Calculated properties

r²SCAN+rVV10 run on KOsO2F2 in I4/mcm finished: total magnetic moment per atom = 0.00 μB per atom
r²SCAN run on Ru4EuSrAs4 in #123 finished: total magnetic moment per atom = 0.69 μB per atom
r²SCAN+rVV10 run on CrMn2NaO6 in #8 (remark: the magnetic order is undecided) finished: total magnetic moment per atom = 0.30 μB per atom
r²SCAN run on HfFr2Cl6 in #225 finished: total magnetic moment per atom = 0.00 μB per atom
r²SCAN+rVV10 run on sodium tetrabromogallate (NaGaBr4) in #88 finished: total magnetic moment per atom = 0.00 μB per atom
r²SCAN+rVV10 run on Be2CaP2 in #164 finished: total magnetic moment per atom = 0.00 μB per atom
rev-vdW-DF2 run on HgPSe2S in #2 finished: total magnetic moment per atom = 0.00 μB per atom
r²SCAN+rVV10 run on SnCs2Cl4 in #41 finished: total magnetic moment per atom = 0.00 μB per atom
r²SCAN run on Zn2PdNi in #225 finished: total magnetic moment per atom = 0.00 μB per atom
GGA-PBE run on ScMnLa2O6 in #14 finished: total magnetic moment per atom = 0.00 μB per atom
r²SCAN run on SrTlCs2Br5 in #11 finished: total magnetic moment per atom = 0.00 μB per atom
r²SCAN run on rhombohedral double perovskite lead scandium tantalate finished: total magnetic moment per atom = 0.00 μB per atom
GGA-PBEsol run on Ag4TeS7 in #146 finished: total magnetic moment per atom = 0.00 μB per atom
r²SCAN run on Cs2GeSe3 in #12 finished: total magnetic moment per atom = 0.00 μB per atom
r²SCAN run on Ga3Sc5 in #140 finished: total magnetic moment per atom = 0.12 μB per atom
r²SCAN+rVV10 run on K2NiC2 in P-3m1 finished: total magnetic moment per atom = 0.00 μB per atom
r²SCAN run on BaCsP in #129 finished: total magnetic moment per atom = 0.00 μB per atom
GGA-PBEsol run on scheelite-type barium tungstate finished: total magnetic moment per atom = 0.00 μB per atom
r²SCAN run on scheelite-type barium molybdate finished: total magnetic moment per atom = 0.00 μB per atom
r²SCAN run on InRh2Zr2 in #127 finished: total magnetic moment per atom = 0.00 μB per atom
r²SCAN run on NiK2As2 in #63 finished: total magnetic moment per atom = 0.00 μB per atom
r²SCAN+rVV10 run on CaNa2SiS4 in #7 finished: total magnetic moment per atom = 0.00 μB per atom
r²SCAN run on LiMoO6P in #1 finished: total magnetic moment per atom = 0.00 μB per atom
HSEsol run on AcNaS2 in #141 finished: total magnetic moment per atom = 0.00 μB per atom